compound & functional & valence-band offset (ZnO minus CaGeN$_2$) [eV] & conduction-band offset (ZnO minus CaGeN$_2$) [eV] \\
\hline
P63mc ZnO(11-20) on I-42d CaGeN2(001) & r²SCAN+rVV10 with HSE06 band edges & -0.169 & -1.66 \\